Calculated properties

r2SCAN with HSE06's shift gives melt-quenched amorphous SiN<sub>0.22</sub> (mass density 2.577 g cm⁻³) (remark: a learned potential made the glass; this method failed a lab check: refractive index) a refractive index at 633 nm of 3.887.

r2SCAN+rVV10 predicts that tetragonal Rb<sub>3</sub>TaCl<sub>7</sub> in P4/mbm, #127 has an E<sub>hull</sub> of 46 meV/atom, an E<sub>coh</sub> of 3.82 eV atom⁻¹, a theoretical density of 3.45 g/cm3 and a formation energy E<sub>f</sub> calculated with spin–orbit coupling (SOC) of -2.002 eV atom⁻¹.

DFT (r2SCAN) gives LaPtAlN in P4/nmm a number of 5d electrons per lanthanum atom in filled states of 1.6, a centroid of the occupied La 5d PDOS (E<sub>F</sub> = 0) of -3.07 eV, a number of 4f electrons per lanthanum atom in filled states of 0.2, a centroid of the occupied La 4f PDOS (E<sub>F</sub> = 0) of -2.53 eV, a number of 5d electrons per platinum atom in filled states of 9.0 and a centroid of the occupied Pt 5d PDOS (E<sub>F</sub> = 0) of -3.95 eV.

r2SCAN+rVV10 gives tetragonal La<sub>2</sub>NiBi<sub>4</sub> in P-4m2, #115 a partial DOS of La 5d states at E<sub>F</sub> per eV and La atom of 0.43, a partial DOS of La 4f states at E<sub>F</sub> per eV and La atom of 0.094, a partial DOS of Ni 3d states at E<sub>F</sub> per eV and Ni atom of 0.73, a partial DOS of Bi 6s states at E<sub>F</sub> per eV and Bi atom of 0.018 and a partial DOS of Bi 6p states at E<sub>F</sub> per eV and Bi atom of 0.40.

r2SCAN+rVV10 with HSE06 band edges predicts that the rhombohedral LiRhO<sub>2</sub> (10-14)/tetragonal InGaAs<sub>2</sub> (100) [zincblende (110)] heterointerface, fit 2 has a valence-band offset (film minus the substrate) of -0.731 eV and a conduction-band offset (film minus the substrate) of 2.09 eV.

DFT (r2SCAN) gives melt-quenched amorphous SiB<sub>7.571</sub>C<sub>5.714</sub> (mass density 2.475 g cm⁻³) (remark: a learned potential made the glass) a static dielectric constant ε<sub>0</sub> of 11.593.

r2SCAN+rVV10 with HSE06 band edges predicts that cubic Ge (100) covered by fcc Cu (100) (remark: this method failed a lab check: a barrier's change between two metals on one substrate) has a Φ<sub>Bn</sub> of 0.632 eV and a Φ<sub>Bp</sub> of 0.0394 eV. Experiment gives Cu on Ge a Schottky barrier for electrons of 0.5 eV (n-type, capacitance-voltage).

DFT (r2SCAN) predicts that a (01-12)-oriented rhombohedral Cs<sub>2</sub>NaAl<sub>3</sub>F<sub>12</sub> surface in R-3m, #166 (terminated by a half-occupied layer of F over Cs, from the bulk band edges) has a valence band maximum below the vacuum level of 8.72 eV.

DFT (r2SCAN) predicts that orthorhombic Ca<sub>6</sub>CuAg<sub>5</sub> in Cmmm, #65 has a distance between the nearest calcium and copper atoms of 3.12 Å and a distance between the nearest calcium and silver atoms of 3.15 Å.

DFT (r2SCAN) predicts that Ta3AlN in Cmcm has a B<sub>0</sub> of 233 GPa.

DFT (r2SCAN) gives triclinic KNa<sub>2</sub>Sc<sub>2</sub>TiSe<sub>6</sub> in P-1, #2 a B<sub>0</sub> of 47 GPa.

r2SCAN+rVV10 gives Ba5Sn2P6 in Pbam a conduction-band effective mass of 0.27 mₑ.

DFT (r2SCAN) gives rhombohedral NiCu<sub>2</sub>Ga<sub>5</sub> in R-3m, #166 a total magnetic moment per atom of 0.00 μB/atom.

r2SCAN+rVV10 gives C3H3O2N4I in P-1 an E<sub>hull</sub> of 571 meV/atom, an E<sub>coh</sub> of 4.28 eV atom⁻¹, a theoretical density of 2.60 g/cm3 and a formation energy E<sub>f</sub> calculated with spin–orbit coupling (SOC) of 0.068 eV atom⁻¹.

DFT (r2SCAN) predicts that trigonal Hf<sub>6</sub>N<sub>2</sub>O in P-31m, #162 (cell parameters taken from Ti<sub>6</sub>N<sub>2</sub>O) has a density of electronic states g(E) within roughly 0.2 eV on either side of the Fermi level of 0.554 states/eV per atom.

GFN1-xTB (tight binding) predicts that monoclinic ordered Ga<sub>0.25</sub>Al<sub>0.75</sub>As<sub>0.25</sub>P<sub>0.5</sub>Sb<sub>0.25</sub> in Cm, #8 has an arithmetic mean of the Voigt and Reuss shear moduli of 29.03 GPa, a VRH Young's modulus of 76.31 GPa, a maximum zone-centre vibrational frequency of the computational cell of 386.6 cm^-1, an E<sub>mix</sub> (ref. GaAl<sub>3</sub>P<sub>3</sub>Sb and GaAl<sub>3</sub>As<sub>3</sub>Sb, both R3m) of -9.718 meV/atom, a ν<sub>VRH</sub> of 0.314 and a hardness (Vickers, empirical estimate) of 4.384 GPa.

DFT-PBEsol gives rhombohedral ordered ZnS<sub>0.2</sub>Se<sub>0.8</sub> in R3m, #160 (remark: doubtful) an ε(0) of 10.1.

DFT (r2SCAN) gives orthorhombic SrLaInO<sub>4</sub> in Pca2<sub>1</sub>, #29 an effective e<sub>33</sub> along the optimum direction of 0.30 C m⁻², a longitudinal piezoelectric d constant maximised over direction of 2.0 pC/N, a highest piezoelectric d constant for shear deformation of 5.3 pC/N, an absolute hydrostatic piezoelectric constant d<sub>h</sub> of 1.6 pC/N, an effective g<sub>33</sub> along the optimum direction of 12.6 mV m/N and a max. thickness-mode k² of 0.3 %.

r2SCAN+U predicts that CaYNiTaO6 in Pc has a shear modulus G of 80 GPa and a Young's modulus of elasticity of 209 GPa.

BEEF-vdW, with its ensemble's spread gives C15 HoIr<sub>2</sub> a heat of formation of -0.83 eV atom⁻¹.

r2SCANh predicts that rock-salt strontium oxide in Fm-3m, #225 has a theoretical electronic band gap of 4.61 eV. Experiment gives it a band gap of 5.8 eV.

DFT (r2SCAN) predicts that orthorhombic Cu<sub>2</sub>InSn in Amm2, #38 has an In-site V<sub>zz</sub> of -4.19 ×10²¹ V/m², an EFG asymmetry parameter η at the In site of 0.49, a magnitude of the In quadrupole coupling constant of 78.3 MHz, a highest-frequency In NQR line of 12.8 MHz, a Sn-site V<sub>zz</sub> of 5.21 ×10²¹ V/m² and an EFG asymmetry parameter η at the Sn site of 0.67.

DFT (r2SCAN) gives HfNbFe2 in P4/mmm a distance between the nearest niobium and iron atoms of 2.65 Å and a distance between the nearest hafnium and iron atoms of 2.74 Å.

r2SCAN+rVV10 predicts that rhombohedral Na<sub>4</sub>Ac<sub>3</sub>NpS<sub>8</sub> in R-3m, #166 has a number of 3p electrons per sulfur atom in filled states of 4.8 and a DOS-weighted average of E − E<sub>VBM</sub> over occupied S 3p states of -2.64 eV.

r2SCAN with HSE06 band edges gives an O vacancy in tetragonal Ag<sub>2</sub>ZnO<sub>4</sub> in I4<sub>1</sub>/a, #88 (remark: further charges may be stable; The perfect crystal gains by a distortion that a defect or a carrier set off in another calculation, so it is probably unstable at 0 K, and these numbers are for the undistorted form) a no. of unpaired e⁻ (charge +1) of 1, a no. of unpaired e⁻ (charge 0) of 0.00, a no. of unpaired e⁻ (charge -1) of 1 and a no. of unpaired e⁻ (charge -2) of 0.00.

DFT (r2SCAN) gives Hf2GaAl3 in R-3m an average partial charge on hafnium by Bader partitioning of 0.88 e, an average partial charge on gallium by Bader partitioning of -1.85 e and an average partial charge on aluminum by Bader partitioning of 0.03 e.

r2SCAN+rVV10 gives monoclinic Cs<sub>3</sub>Al<sub>2</sub>Sb<sub>3</sub> in P2<sub>1</sub>/m, #11 an E<sub>hull</sub> of 0.0 meV/atom, an E<sub>coh</sub> of 2.85 eV atom⁻¹, a theoretical density of 4.55 g/cm3 and a formation energy E<sub>f</sub> calculated with spin–orbit coupling (SOC) of -0.575 eV atom⁻¹.

r2SCAN + SOC predicts that electrons in Tl2SnAs2S6 in P-3 has a thermoelectric power at 900 K and a carrier density of 1e+18 cm⁻³ of -530 uV/K, a thermoelectric power at 900 K and a carrier density of 1e+19 cm⁻³ of -338 uV/K, a thermoelectric power at 900 K and a carrier density of 1e+20 cm⁻³ of -167 uV/K and a thermoelectric power at 900 K and a carrier density of 1e+21 cm⁻³ of -61 uV/K.

r2SCAN+U+rVV10 predicts that trigonal CaMn<sub>2</sub>I<sub>6</sub> in P-31m, #162 has a Néel transition temperature of 5.6 K, a magnetic ordering temperature in the mean-field approximation of 11 K, a Weiss constant θ of 6.0 K, an energy span of the magnon dispersion of 2.4 meV, a maximum magnon velocity v<sub>max</sub> of 0.28 km/s and a minimum magnon velocity v<sub>min</sub> of 0.12 km/s.

r2SCAN+rVV10 gives orthorhombic Ba<sub>2</sub>MnZrTe<sub>5</sub> in Cmc2<sub>1</sub>, #36 an E<sub>hull</sub> of 32 meV/atom, an E<sub>coh</sub> of 4.33 eV atom⁻¹, a theoretical density of 5.71 g/cm3 and a formation energy E<sub>f</sub> calculated with spin–orbit coupling (SOC) of -1.391 eV atom⁻¹.

DFT (r2SCAN) gives monoclinic YAg<sub>3</sub>Sc<sub>2</sub>S<sub>6</sub> in C2/m, #12 a shear modulus G of 19.8 GPa, a Young's modulus of elasticity of 51.8 GPa, a Poisson ratio of 0.31, a theoretical density of 4.45 g/cm3, an inverse volume compressibility of 28.0 GPa and a universal elastic anisotropy (A<sub>U</sub>) of 6.5.

DFT (r2SCAN) gives orthorhombic Mn<sub>5</sub>Rh<sub>6</sub>Sb in Immm, #71 a theoretical electronic band gap of 0.00 eV.